We ran r2SCAN+rVV10 on the InI(010) (Cmcm)/Ca4Sb2O(001) (I4/mmm) interface and found that its work of separation is 0.60 J/m², its shortest distance across is 3.15 Å and its interface dipole is 0.11 eV.